According to HSE06 hybrid DFT, NaLiTe (P6<sub>3</sub>/mmc) has a theoretical band gap of 2.92 eV.

According to DFT (PBE), β-SiC (P = 5 GPa) has a theoretical smallest direct gap of 4.547 eV. When SiC (3C, F-43m) at ambient pressure is measured, the smallest direct gap is 6.0 eV (298 K).

According to HSE (33% exact exchange) defect energies in mass action, AlSb, doped with 10^19.73 cm⁻³ Zn, grown at 900 °C with anion share 0.8 and 10^−1 bar of hydrogen, annealed at 450 °C has a log10 of the holes per cm³ of 19.72, a log10 of the solubility per cm³ of 20.34 and a supersaturation of -0.302 eV.

According to r2SCAN meta-GGA, Lu3CSb (Pm-3m) has a formation energy of -0.73 eV/atom.